Computed values

[r2SCAN meta-GGA] hexagonal Sr₄NiPtCu₂ (#187): cell volume V (8 atoms) = 249.3 Å³, volume per atom = 31.16 Å³
[r2SCAN meta-GGA] orthorhombic MnGaAl₃ (#74): volume of the conventional unit cell = 315.0 Å³, number of atoms in the cell = 20
[r2SCAN+rVV10] monoclinic C₉H₁₁Cl₃N₆Pt (#11): volume of the conventional unit cell = 685.2 Å³, number of atoms in the cell = 60, volume per atom = 11.42 Å³
[r2SCAN meta-GGA] tetragonal Sr₈RuIr₃O₁₆ (#82): unit cell volume (Z = 2) = 774.5 Å³